Simulation summary

* β-silicon carbide: rVV10 cell volume V (Z = 4) 84.80 Å³, volume per atom 10.60 Å³
* Cu3VSSe3 in R3m, No. 160: LDA conventional cell volume (hexagonal axes, 24 atoms) 476.4 Å³